First-principles data

## Cs2Na2IrO4 in C2/m
time-dependent r²SCAN results
main peak of electron energy loss by TDDFT: 23.8 eV